Computed values

| formula | symmetry | system | functional | remark | result |
|---|---|---|---|---|---|
| GaCaLiN2 | P21/c | - | r²SCAN | - | K/G 1.25; longitudinal sound velocity 7.61 km/s; transverse acoustic velocity 4.73 km/s; average elastic wave velocity v_m 5.21 km/s; θ_Debye 684 K; minimum phonon thermal conductivity 1.8 W/mK |
| Ta3TiCa3N8 | R-3m | - | r²SCAN | - | reflectance at 450 nm 34 %; reflectance at 550 nm 29 %; reflectance at 633 nm 23 %; reflectance at 650 nm 22 % |
| Bi4Ga4CdS | R3m | - | r2SCAN+rVV10 | - | L* (CIELAB colour) 68; a* 6; colour coordinate b* 0.00; chroma (C*_ab) 6 |
| Cu4PdMn | C2/m | - | r²SCAN | - | elastic stiffness C44 92.9 GPa; elastic stiffness C55 48.4 GPa; elastic stiffness C66 86.9 GPa; elastic stiffness C15 15.4 GPa; elastic stiffness C25 3.6 GPa; elastic stiffness C35 -23.2 GPa |
| Mn2Al3 | P4132 | (111) surface | r²SCAN | - | surface formation energy 1.5 J/m^2 |
| Na2N2H18B12 | P-3m1 | - | r2SCAN+rVV10 | - | elastic stiffness C11 30.8 GPa; elastic stiffness C12 15.5 GPa; elastic stiffness C13 8.4 GPa; elastic stiffness C33 28.5 GPa; elastic stiffness C44 3.4 GPa; elastic stiffness C14 -0.7 GPa |
| AlZnPdTi | F-43m | neutral V_{Al}, 32-atom supercell | r2SCAN+SOC | - | DOS within ~0.4 eV of E_F 0.410 states/eV per atom |
| 9R perovskite BaSiO3 | - | O_{i} | HSE06 | further charges may be stable | (0/2-) CTL above the VBM 2.39 eV; (0/2-) CTL below the CBM 2.92 eV |